## K2U3O8(IO3)4 (P-1)
r²SCAN results
valence-band separation E_v1 − E_v2: 0.28 eV